Computed values

r²SCAN predicts that orthorhombic LaZr2F11 (Ibam, No. 72) has a rms displacement along one axis at 298 K (La) of 0.072 Å, a rms displacement along one axis at 298 K (Zr) of 0.070 Å and a rms displacement along one axis at 298 K (F) of 0.142 Å.

r²SCAN+rVV10 predicts that monoclinic C7H7NO2Se4 (P21/c, No. 14) has a calculated smallest direct gap of 1.563 eV.

r²SCAN+rVV10 and r²SCAN predicts that defect chalcopyrite ZnGa2Te4 (I-4, No. 82) has an electron Frohlich coupling of 0.341, an electron polaron binding of 8.3 meV, an electron polaron mass of 0.37 m_e, a hole Frohlich coupling of 0.381, a hole polaron binding of 9.3 meV and a hole polaron mass of 0.43 m_e.

r²SCAN+rVV10 shifted to the HSE06 gap gives orthorhombic TbSeI (Pmmn, No. 59) a refractive index at 589 nm (along a) of 2.48, a refractive index at 589 nm (along b) of 2.49 and a refractive index at 589 nm (along c) of 2.34.